Computed values

formula; space group; method; result
B6P; R-3m; GGA-PBE; "unit cell volume (hexagonal axes, Z = 6) 368.6 Å³; volume per atom 8.777 Å³"
PdBrF; P2/c, no. 13; optB86b-vdW; "unit cell volume 123.4 Å³; number of atoms in the cell 6"
HgIn2SnS6; I41/amd; r²SCAN; "unit cell volume 1926 Å³; number of atoms in the cell 80"
K2BiSi3O9; R3; r²SCAN; unit cell volume (hexagonal axes, 90 atoms) 1423 Å³
TaNbWC3; Imm2; GGA-PBEsol; unit cell volume (Z = 2) 128.7 Å³
ScTaP2; P-3m1; PET-MAD-S 1.6 (machine-learned potential); unit cell volume (8 atoms) 140.0 Å³
InSrN; P4/nmm, no. 129; GGA-PBEsol; "unit cell volume 121.6 Å³; number of atoms in the cell 6"
B1 ZnSe; -; DFT-LDA; "unit cell volume (8 atoms) 141.3 Å³; volume per atom 17.66 Å³"
Si2CGe; P3m1; GGA-PBEsol; unit cell volume (Z = 3) 181.2 Å³
PbMnSc; P4/nmm, no. 129; DFT-LDA; "unit cell volume (6 atoms) 113.5 Å³; volume per atom 18.91 Å³"
CsCl-type AlCo; -; HSEsol; "unit cell volume (Z = 1) 21.72 Å³; volume per atom 10.86 Å³"
NiCu; R-3m; r²SCAN; "unit cell volume (hexagonal axes, Z = 6) 131.3 Å³; volume per atom 10.95 Å³"
Pd₃Te₂; Ibam, no. 72; r²SCAN; unit cell volume (20 atoms) 400.2 Å³
Ti₃HCl₅; Cm, no. 8; rev-vdW-DF2; "unit cell volume 324.9 Å³; number of formula units Z 2; volume per atom 18.05 Å³"
Ti₅InN₄; P6₃/mmc, no. 194; r²SCAN; unit cell volume (Z = 2) 227.2 Å³
Rb2CaZn2Se2S2; Cm; SevenNet-0 (machine-learned potential); "unit cell volume 496.0 Å³; number of formula units Z 2"